With optB88-vdW, we obtain for orthorhombic Hg3Se2Te [Imm2] a cell volume V of 398.7 Å³, a number of formula units Z of 2 and a volume per atom of 33.23 Å³.

With r2SCAN+U, we obtain for rhombohedral Ni2CoTi3(PO4)6 [R3] a cell volume V (hexagonal axes, 108 atoms) of 1293 Å³.

With DFT-r2SCAN, we obtain for monoclinic Mn4ZnSSeTe3 [Cm] (remark: not the ground state) a cell volume V (Z = 2) of 559.2 Å³ and a volume per atom of 27.96 Å³.

Calculations on monoclinic Sc3InN4 [C2/m] with DFT-r2SCAN yield a cell volume V (16 atoms) of 187.1 Å³.

With DFT-r2SCAN, we obtain for cubic Ag3SCl [Pm-3m] a cell volume V of 112.3 Å³ and a number of formula units Z of 1.

Calculations on rhombohedral PbZrO3 [R3c] with BEEF-vdW yield a cell volume V (hexagonal axes) of 446.8 Å³ and a number of formula units Z of 6.

Calculations on trigonal WNbC [P3m1] with AM05 yield a cell volume V (3 atoms) of 38.90 Å³.

Calculations on monoclinic GaCl3 [C2/m] with PET-OMat-S+D3(BJ) (machine-learned potential) yield a cell volume V of 373.0 Å³, a number of formula units Z of 4 and a volume per atom of 23.31 Å³.

With r2SCAN+rVV10, we obtain for tetragonal CuO [P4/nmm] a cell volume V (4 atoms) of 45.48 Å³.

With DFT-r2SCAN, we obtain for Mn3Al2Si4 [C222] a cell volume V (Z = 2) of 213.5 Å³.

Calculations on hexagonal Cu3Sn [P6_3/mmc] with DFT-r2SCAN yield a cell volume V of 112.6 Å³ and a number of formula units Z of 2.

With DFT-HSE06, we obtain for rhombohedral CdIn2SnO6 [R3] a cell volume V (hexagonal axes) of 380.1 Å³ and a number of formula units Z of 3.

Calculations on orthorhombic AgCuHfSe3 [Cmcm] with DFT-r2SCAN yield a cell volume V (24 atoms) of 495.0 Å³ and a volume per atom of 20.62 Å³.

With GFN1-xTB (tight binding), we obtain for trigonal NbMo3S7Se [P3m1] (remark: doubtful: it relaxed to a cell whose proportions differ from the given one's by over 8%) a cell volume V (Z = 1) of 210.9 Å³ and a volume per atom of 17.57 Å³.

With revPBE, we obtain for sulvanite Cu3VS4 a cell volume V of 166.6 Å³ and a number of atoms in the cell of 8.

With DFT-r2SCAN, we obtain for tetragonal BAsS4 [I-4] a cell volume V of 247.2 Å³, a number of formula units Z of 2 and a volume per atom of 20.60 Å³.